Simulation summary

Be2SnSiP4 in I-4 / r2SCAN / calculated lowest direct bandgap including spin-orbit interaction 1.52 eV
laurionite-type PbOHI / r2SCAN / calculated lowest direct bandgap including spin-orbit interaction 2.76 eV
LaNbO6Te in P-1 / r2SCAN / calculated lowest direct bandgap including spin-orbit interaction 3.90 eV
CaLa2SnO6 in R3 / r2SCAN / calculated lowest direct bandgap including spin-orbit interaction 4.87 eV